rhombohedral bismuth selenide, C on the Se site (3-fold site), 16.7% C
functional: N12-SX
calculated widest gap near the Fermi level: 0.357 eV
calculated gap between filled and empty levels: 0.191 eV
expt.: undoped Bi2Se3 (tetradymite, R-3m): band gap = 0.27 eV (298 K)

In4Se3S, neutral vacancy on the In sublattice (site 3 of 8) in a sheet, 32-atom cell
functional: HSE06
remark: doubtful: a missing or small moment may come from starting with too little spin, or none
calculated widest gap near the Fermi level: 1.197 eV
net spin moment of the cell: 0.000 μB
largest spin moment on one atom: 0.000 μB